{"formula": "Ag4Bi3InS8", "sg": "R-3m", "case": "holes", "xc": "HSE06+SOC", "(PF/τ)_max (300 K) [×10¹⁰ W/(m K² s)]": 30, "(PF/τ)_max (600 K) [×10¹⁰ W/(m K² s)]": 70, "(PF/τ)_max (900 K) [×10¹⁰ W/(m K² s)]": 110}